monoclinic BiB2O4F (space group No. 8) | HSE06 | magnetic moment 0.00 μB per formula unit
YNpSb2 (space group P4/mmm) | LDA (remark: another spin order may be lower) | magnetic moment 3.91 μB per formula unit
tetragonal intermetallic Mn3FeCo4 (space group No. 123) | r²SCAN | magnetic moment 17.1 μB per formula unit
tetragonal CrBO4 (space group No. 82) | WC (remark: another spin order may be lower) | magnetic moment 1.00 μB per formula unit
monoclinic Li2In2GeSe6 (space group No. 9) | r²SCAN+rVV10 | magnetic moment 0.00 μB per formula unit
In3PS3 (space group Cm) | r²SCAN+rVV10 | magnetic moment 0.00 μB per formula unit
rhombohedral potassium lead molybdenum sulfide KPb12MoS14 (space group No. 148) | r²SCAN+rVV10 (remark: the magnetic order is undecided) | magnetic moment 3.00 μB per formula unit
tetragonal intermetallic Cr4Fe3Ni (space group No. 115) | PBEsol (remark: another spin order may be lower) | magnetic moment 1.00 μB per formula unit
orthorhombic tantalum technetium boride Ta2TcB2 (space group No. 58) | r²SCAN | magnetic moment 0.00 μB per formula unit
FeNbS4 (space group P-6m2) | LDA (remark: another spin order may be lower) | magnetic moment 1.22 μB per formula unit
cubic intermetallic ZrPtSn (space group No. 216) | PBEsol | magnetic moment 0.00 μB per formula unit
rhombohedral YMgAsSe (space group No. 160) | HSE06 | magnetic moment 0.00 μB per formula unit
trigonal CuAlP2Se6 (space group No. 159) | r²SCAN+rVV10 | magnetic moment 0.00 μB per formula unit
cubic intermetallic Ti6IrGa (space group No. 200) | PBEsol | magnetic moment 0.00 μB per formula unit
tetragonal rubidium sodium manganese fluoride Rb2NaMnF6 (space group No. 139) | HISS | magnetic moment 4.0 μB per formula unit
orthorhombic thorium protactinium carbide Th3PaC4 (space group No. 42) | r²SCAN | magnetic moment 0.00 μB per formula unit
monoclinic zinc tungsten oxide Zn2WO4 (space group No. 15) | r²SCAN+U+rVV10 | magnetic moment 0.00 μB per formula unit
orthorhombic CdGaSbTe (space group No. 24) | r²SCAN | magnetic moment 0.00 μB per formula unit
Ta2CrC2 (space group R-3m) | WC (remark: another spin order may be lower) | magnetic moment 1.34 μB per formula unit
monoclinic silver manganese fluoride Ag2MnF5 (space group No. 15) | r²SCAN | magnetic moment 0.00 μB per formula unit
YAlSe3 (space group C2/m) | rev-vdW-DF2 | magnetic moment 0.00 μB per formula unit
orthorhombic intermetallic Fe5Ir (space group No. 38) | PBEsol (remark: doubtful) | magnetic moment 0.26 μB per formula unit
Cu2Se3 (space group Pmn21) | r²SCAN+rVV10 | magnetic moment 0.00 μB per formula unit
rhombohedral magnesium scandium aluminum oxide MgScAlO4 (space group No. 160) | r²SCAN | magnetic moment 0.00 μB per formula unit
rhombohedral iron scandium oxide Fe3ScO6 (space group No. 146) | PBE | magnetic moment 5.0 μB per formula unit
monoclinic cesium lithium manganese oxide CsLiMn3O6 (space group No. 5) | HSEsol (remark: another spin order may be lower) | magnetic moment 3.00 μB per formula unit
Mg3Mn2HgS6 (space group P3m1) | PBEsol+SOC (remark: not the ground state) | magnetic moment 10.00 μB per formula unit
tetragonal intermetallic Pu2Ni2In (space group No. 127) | LDA (remark: not the ground state) | magnetic moment 10.03 μB per formula unit
rhombohedral calcium magnesium tin telluride Ca3MgSnTe5 (space group No. 166) | r²SCAN | magnetic moment 0.00 μB per formula unit
MoIr2 (space group P21/m) | r²SCAN | magnetic moment 0.00 μB per formula unit
PrGeO (space group R-3m) | r²SCAN (remark: 4f moments left out) | magnetic moment 0.00 μB per formula unit
hexagonal Y3MnAl3SiGe (space group No. 174) | PBEsol (remark: another spin order may be lower) | magnetic moment 1.75 μB per formula unit